orthorhombic YScO3(100) with a cubic NiSi2(110) overlayer / r2SCAN+rVV10 / minimum distance across the interface d_min: 1.72 Å / interfacial dipole: 1.92 eV
Zr3IBr7 (P3m1) / HSE06 / maximum magnitude of the atomic-sphere moment μ(Zr): 0.37 μB